DFT results

Q: What does PBE+D3(BJ) give for ordered W0.5Mo0.5Se0.5Te1.5 in Pm?
A: The unit-cell volume is 280.1 Å³, the number of atoms in the cell is 12 and the volume per atom is 23.34 Å³.

Q: What does PBEsol give for LaY2RhPd2Sn3 in Amm2?
A: The volume of the unit cell (18 atoms) is 388.2 Å³.

Task: estimate the PBEsol result for In2Al2PSb3 in P3m1.
Answer: unit cell volume 235.3 Å³ and number of formula units Z 1

Q: What does PBEsol give for Ti2NbRhAl4 in Pmmm?
A: The unit cell volume (Z = 1) is 122.1 Å³ and the volume per atom is 15.27 Å³.

Task: estimate the rev-vdW-DF2 result for SnAsSe in Pnna.
Answer: cell volume (24 atoms) 698.0 Å³

Q: What does LDA give for Ta3Ir2In3 in P-62m?
A: The cell volume V is 141.2 Å³, the number of formula units Z is 1 and the volume per atom is 17.66 Å³.

Q: What does optPBE-vdW give for M-type LuTaO4 in C2/c?
A: The volume of the unit cell (24 atoms) is 293.7 Å³.

Task: estimate the OFR2 result for MgTaPd6 in P4/mmm.
Answer: volume of the unit cell 119.5 Å³, number of atoms in the cell 8 and volume per atom 14.94 Å³

Q: What does PET-MAD-S 1.6 (machine-learned potential) give for HfTa2W8 in C2/m?
A: The unit cell volume is 366.5 Å³, the number of formula units Z is 2 and the volume per atom is 16.66 Å³.

Task: estimate the r2SCAN result for Mg3Rh3Sb in R-3m.
Answer: conventional cell volume (hexagonal axes) 358.1 Å³ and number of formula units Z 3

Task: estimate the PBE+U result for NaBa4CrO6 in Cmcm.
Answer: unit cell volume (Z = 4) 908.6 Å³ and volume per atom 18.93 Å³

Q: What does PBEsol give for Sb2Te2Se in P21/m?
A: The cell volume V is 299.2 Å³ and the number of atoms in the cell is 10.

Q: What does r2SCAN give for Tl2Sr2O5 in Ima2?
A: The cell volume V is 600.5 Å³ and the number of formula units Z is 4.

Q: What does r2SCAN give for ScMg5 in Cmmm?
A: The unit cell volume (12 atoms) is 273.8 Å³.

Task: estimate the r2SCAN result for Ge2Si in P42/ncm.
Answer: unit cell volume (12 atoms) 271.0 Å³

Q: What does r2SCAN give for Na2Mg2SbP in P4mm?
A: The unit cell volume is 145.7 Å³, the number of formula units Z is 1 and the volume per atom is 24.29 Å³.

Q: What does HSE12s give for Hf4Nb4InSn in Cmmm?
A: The unit cell volume (Z = 2) is 405.9 Å³.

Q: What does r2SCAN+rVV10 give for GaSeCl in Pnnm?
A: The volume of the conventional unit cell is 300.2 Å³ and the number of formula units Z is 4.

Task: estimate the PBEsol result for rock-salt hafnium carbide.
Answer: unit cell volume (Z = 4) 97.65 Å³

Task: estimate the HSE06 result for TlAlW2O8 in P-3m1.
Answer: unit cell volume 207.5 Å³ and number of atoms in the cell 12

Q: What does r2SCAN give for LiY3Al2 in P-3m1?
A: The cell volume (6 atoms) is 145.6 Å³ and the volume per atom is 24.27 Å³.

Task: estimate the PET-OMat-S+D3(BJ) (machine-learned potential) result for alpha-silicon nitride.
Answer: cell volume (28 atoms) 293.4 Å³

Task: estimate the MACE-MPA-0 (machine-learned potential) result for BaB2PbO6 in R-3.
Answer: volume of the conventional unit cell (hexagonal axes) 427.6 Å³ and number of formula units Z 3

Task: estimate the MACE-MPA-0 (machine-learned potential) result for HfFeRhIn in P-42m.
Answer: unit cell volume 259.9 Å³ and number of formula units Z 4